LaSc2In (P4/mmm) / r²SCAN / volume of the unit cell 105.7 Å³ / number of formula units Z 1
GaIn3AlN5 (R3m, #160) / r²SCAN / volume of the unit cell (hexagonal axes) 410.3 Å³ / number of formula units Z 3
ordered AlP0.6As0.4 (R3m, #160) / GFN1-xTB (tight binding) / volume of the unit cell (hexagonal axes) 643.7 Å³ / number of atoms in the cell 30 / volume per atom 21.46 Å³
IrNi5Zn6 (Cmmm, #65) / PET-OMat-S (machine-learned potential) / volume of the unit cell 297.3 Å³ / number of atoms in the cell 24